First-principles data

Zr2Nb4C3Sb3 (C2/c) was studied in r²SCAN, where its nearest-neighbour Nb–C distance equals 2.23 Å, its nearest-neighbour Zr–C distance equals 2.32 Å and its nearest-neighbour Zr–Sb distance equals 2.92 Å.
NiRhZnGe (I4̄m2) was studied in r²SCAN, where its worst-axis resistivity scaling figure of merit ρ0 × λ equals 15.2 ×10⁻¹⁶ Ω m².
Within HSE06, CaCuAuSn2 (P2/c) (2 + 2 superlattice) is found to have an average volume per atom of 23.1 Å3/atom.
Mg on the Si site in Ba₃SiO₅ (I4/mcm) (1 out of 4) was studied in r²SCAN, where its total magnetic moment per cell equals 2 Bohr magnetons and its maximum local spin moment equals 0.274 Bohr magnetons.
Ti₃PS₃ (I4₁32) was studied in r²SCAN, where its ε2^inter(0.5 eV) equals 79, its ε2^inter(0.75 eV) equals 59, its ε2^inter(1 eV) equals 27, its ε2^inter(1.25 eV) equals 15, its ε2^inter(1.5 eV) equals 11 and its ε2^inter(2 eV) equals 10.
SrCaPd₂Zn (Imm2) was studied in r²SCAN, where its hyperbolic bandwidth equals 0.00 eV and its ⟨ε2^inter⟩ (800–2500 nm) equals 26.
BaPt₂Al₂ (P2₁/c) was studied in r²SCAN, where its g(EF) equals 0.42 per eV per atom.
Hf₂Co₃Al (Cmmm) was studied in PET-OMat-S (machine-learned potential), where its formation energy equals -0.45 eV per atom.